Calculated properties

| crystal | space group | system | functional | result |
|---|---|---|---|---|
| Pd2NiAg3Sn2 | Pm | Li substituting for Pd (site 2 of 2), 1 in 8 | r2SCAN meta-GGA | lattice constant a 4.965 Å; lattice constant b 4.592 Å; lattice constant c 5.865 Å; mean distance from the doped site to its 12 nearest neighbours 2.897 Å; change in volume per atom 0.324 % |
| B20 PdAl | - | zinc substituting for aluminum, on 1 of 16 sublattice sites | r2SCAN meta-GGA | lattice constant a 4.865 Å; mean distance from the doped site to its 7 nearest neighbours 2.634 Å; change in volume per atom 0.015 % |